DFT results

## Rh5Zn2SiB2 (space group P4/mbm)
DFT (r2SCAN) results
mean ε2 over 800–2500 nm (interband only, no Drude term): 32

## Ca1 Nb2 O6 (space group Pbcn), Nb 3d core level, reference: niobium, in space group 229
DFT (r2SCAN) results
BE relative to the VBM: 204.33 eV
XPS chemical shift: 2.03 eV
initial-state component of the XPS chemical shift: 0.10 eV
relaxation contribution to the binding energy shift: 1.93 eV

## Fr2Mg2S3 (space group C2/m)
r²SCAN+rVV10 results
CBM effective mass: 0.28 m_0

## Al2 Fe1 Ni1 Rh4 (space group P4/mmm)
r²SCAN+SOC results
spin-only saturation magnetization μ₀M_s: 0.71 T

## Cr1 Rh2, (001) film, about 11 Å thick
TM results
vacuum work function: 4.95 eV

## Cu2 O14 Sr9 Zn4 (space group C2/m), point defect Cu$_\text{Zn}$, site 4i at 0.4 0 0.46
r²SCAN with HSE06 band edges results
remark: further charges may be stable
zero-phonon line for hole capture in charge state -1: 2.12 eV

## Sc2PdPtSb2 (space group Pm)
DFT (r2SCAN) results
calculated minimum direct band gap: 0.50 eV
calculated band gap with SOC: 0.31 eV

## Ti6N (space group Cmmm)
HSE12 results
lowest optical phonon frequency at Γ (imaginary shown as negative): 104.4 1/cm

## a-Si$_{27.2}$Al$_{12.2}$O$_{36.4}$N$_{24.2}$
r²SCAN+rVV10 results
remark: a learned potential made the glass; this method failed its lab check; its conductivities tend to be low
κ$_{AF}$ at 100 K: 0.481 W m-1 K-1
κ$_{AF}$ at 150 K: 0.752 W m-1 K-1
κ$_{AF}$ at 200 K: 0.956 W m-1 K-1
κ$_{AF}$ at 250 K: 1.11 W m-1 K-1
κ$_{AF}$ at 400 K: 1.38 W m-1 K-1
κ$_{AF}$ at 500 K: 1.47 W m-1 K-1

## C15 TiCo2 (space group Fd-3m), Y substituting for Ti, 1 in 8
DFT (PBEsol) results
average DOS within approximately ±0.4 eV of the Fermi level: 1.360 states/eV per atom

## Ag2 In3 Ir1 Mg3 (space group P-62m)
DFT (r2SCAN) results
(ρλ)_max (worst transport axis): 25.8 ×10⁻¹⁶ Ω m²

## Ra2 Sn1 (space group Fm-3m), (111) surface plane, 19.6 Å film
PET-MAD-S 1.6 (machine-learned potential) results
specific surface energy: 0.27 J/m^2